First-principles data

We ran rVV10 on C4H5N3O2 (P1) (remark: without LO-TO splitting) and found that its highest phonon wavenumber at q = 0 (without LO–TO splitting) is 3154 cm⁻¹.
When Pd5Ga (Cmmm) is calculated with r2SCAN, the dNN(Pd–Ga) is 2.68 angstrom and the Pd–Pd nearest-neighbor distance is 2.70 angstrom.